DFT results

When B1 magnesium oxide (-0.8% uniaxial strain along [001]) is calculated with DFT (PBE), the calculated direct band gap is 4.791 eV. Experimentally, unstrained MgO (Fm-3m) has a band gap of 7.8 eV (direct).

We ran DFT (PBE) on Mg2Si in Fm-3m (+1% biaxial strain in the (110) plane) (remark: doubtful: the gap is so narrow that the bands may be crossed or inverted) and found that its calculated direct band gap is 1.641 eV. Measurements on unstrained Mg2Si (Fm-3m) find a smallest direct gap of 2.17 eV.

When SiGe in Pmma is calculated with HSE06@PBE, the calculated direct band gap is 1.167 eV.

We ran rev-vdW-DF2 on cuprite (cuprous oxide) (-1% biaxial strain in the (001) plane) and found that its calculated direct band gap is 0.423 eV. Experiment gives unstrained Cu2O (Pn-3m) a band gap of 2.12 eV (300 K).

We ran HSE06@PBE on KYS2 in R-3m (at 4 GPa) and found that its calculated direct band gap is 3.925 eV.

When SiCO4 in C222_1, No. 20 (at 10 GPa) is calculated with PBE0@PBE, the calculated direct band gap is 9.602 eV.

When rock-salt zinc oxide in Fm-3m, No. 225 is calculated with HSEsol, the calculated direct band gap is 3.869 eV. Measurements on ZnO (adamantine, P63mc) find a band gap of 3.3 eV (300 K).

We ran HSEsol on CuGaBr4 in C2/m, No. 12 and found that its calculated direct band gap is 1.761 eV.